First-principles data

compound & symmetry & theory & direct optical absorption onset E_onset at 10 μm⁻¹ [eV] & coefficient of direct absorption for 589 nm light [per μm] & ideal solar cell efficiency η (thickness L = 0.5 μm, direct absorption) [%] \\
\hline
Ni3B7O13Cl & F-43c, No. 219 & r2SCAN+U shifted to the HSE06 gap & 4.85 & 0.00 & 0.0 \\